HSE06 + spin-orbit coupling predicts that n-type conduction in lead tetraborate (PbB4O7) (Pmn21, no. 31) has a peak thermoelectric power factor per relaxation time at 300 K of 3.5 ×10¹⁰ W/(m K² s), a peak thermoelectric power factor per relaxation time at 600 K of 8.6 ×10¹⁰ W/(m K² s) and a peak thermoelectric power factor per relaxation time at 900 K of 12 ×10¹⁰ W/(m K² s).
r²SCAN predicts that Ba3Nb2O7 (I4/mmm) has a width of the energy range where the principal components of Re ε differ in sign of 0.51 eV and an interband ε_2 averaged over 800–2500 nm of 7.1.
r²SCAN predicts that AgSeF6 (P312, no. 149) has a ΔE_f of -1.54 eV atom⁻¹.
r²SCAN+rVV10 with HSE06 band edges gives Sr on Rb's site in Rb2SrThS4 (P2/m) (site 1e at 0.5 0.5 0) (remark: further charges may be stable) an emission FWHM at 300 K for hole capture in charge state 0 of 0.37 eV.
r²SCAN predicts that Pr2Rh3Si (R-3m, no. 166) has a plasma frequency ω_p of 4.61 eV, a root-mean-square Fermi velocity of 5.50 ×10⁵ m/s, an interconnect figure of merit ρλ of 13.2 ×10⁻¹⁶ Ω m², a lowest Drude plasma frequency of 4.01 eV, a highest plasma frequency ω_p in any direction of 5.62 eV and a product of resistivity and electron mean free path along the most favourable axis of 9.37 ×10⁻¹⁶ Ω m².
r²SCAN predicts that Ba3Er2O5F2 (I4/mmm, no. 139) has a splitting of the top two valence bands of 0.00 eV.
r²SCAN gives CeGa6 (P4/nbm, no. 125) a plasma frequency ω_p of 3.47 eV, a root-mean-square Fermi velocity of 7.46 ×10⁵ m/s, an interconnect figure of merit ρλ of 32.8 ×10⁻¹⁶ Ω m², a lowest Drude plasma frequency of 2.09 eV, a highest plasma frequency ω_p in any direction of 3.99 eV and a product of resistivity and electron mean free path along the most favourable axis of 25.9 ×10⁻¹⁶ Ω m².
r²SCAN+rVV10 with HSE06 band edges predicts that Si on Ga's site in Cu2InGaTe2Se2 (C2) (in the growth that favours it most) has an E_form at the VBM (q = +1) of 0.14 eV, an E_form at the VBM (q = 0) of 1.11 eV and an E_form at the VBM (q = -1) of 2.32 eV.
r²SCAN predicts that ScZrNiRu (Pmmm, no. 47) has a principal component of the electric field gradient at the ruthenium site of -5.16 ×10²¹ V/m², an EFG asymmetry (Ru) of 0.88, a magnitude of C_Q(Ru) of 57.4 MHz and a maximum ruthenium nuclear quadrupole resonance (NQR) frequency of 15.5 MHz.
r²SCAN+rVV10 predicts that C7H6N2O3 (P21/c, no. 14) has a C 2p orbital occupancy per atom of 2.7, a normalized first moment of the occupied C 2p projected density of states about the VBM of -4.89 eV, a H 1s orbital occupancy per atom of 0.6, a normalized first moment of the occupied H 1s projected density of states about the VBM of -6.05 eV, an O 2p orbital occupancy per atom of 4.4 and a normalized first moment of the occupied O 2p projected density of states about the VBM of -4.05 eV.
HSE06 + spin-orbit coupling predicts that hole transport in B2AsP (I-42d, no. 122) has a S at carrier concentration 1e+18 cm⁻³ and T = 300 K of 462 μV K⁻¹, a S at carrier concentration 1e+19 cm⁻³ and T = 300 K of 272 μV K⁻¹, a S at carrier concentration 1e+20 cm⁻³ and T = 300 K of 121 μV K⁻¹ and a S at carrier concentration 1e+21 cm⁻³ and T = 300 K of 36 μV K⁻¹.
r²SCAN gives Cs2Mo3O10 (C2/c, no. 15) a phonon free energy F_ph(50 K) of 65 meV atom⁻¹, a phonon free energy F_ph(100 K) of 60 meV atom⁻¹, a phonon free energy F_ph(200 K) of 44 meV atom⁻¹, a phonon free energy F_ph(298 K) of 20 meV atom⁻¹, a phonon free energy F_ph(600 K) of -90 meV atom⁻¹ and a phonon free energy F_ph(1000 K) of -291 meV atom⁻¹.
r²SCAN+U predicts that BaMn6O12 (C2/m, no. 12) has an energy above the ground-state hull of 0.0 meV atom⁻¹ and a D_calc of 5.17 g/cc.
r²SCAN gives Hf5Ti3Ta6 (Pm) (on the lattice of Hf5Ti3Mo6) a density of states N(E) averaged over approximately E_F ± 0.4 eV of 1.144 states/eV per atom.
r²SCAN+rVV10 gives NpBr4Cl2 (P-1, no. 2) an effective hole mass at 10 degrees from the direction perpendicular to the a–c plane of 1.9 m_e, a m_h* at 10° from [10−1] of 6.9 m_e and a m_h* at 5° from [101] of 16 m_e.
r²SCAN gives RhPd8Au2 (C2/m, no. 12) a Bader partial charge averaged over Rh sites of 0.22 e, a Bader partial charge averaged over Pd sites of 0.02 e and a Bader partial charge averaged over Au sites of -0.18 e.